Calculated properties

Crystal	Space group	System	Method	Remark	Result
La2SiO5	C2/c	O vacancy, site 8f at 0.02 0.09 0.89	DD-RSH-CAM	further charges may be stable	(2−/−) double acceptor level above the valence band 7.34 eV; (2−/−) double acceptor level below the conduction band 0.57 eV
Mg2Ge3O8	C2/m	Li on Mg's site	HSE	further charges may be stable	(0/+) donor level above the valence band 0.28 eV; donor ionization energy (0/+) 5.04 eV; acceptor ionization energy (−/0) 1.05 eV; (−/0) acceptor level below the conduction band 4.26 eV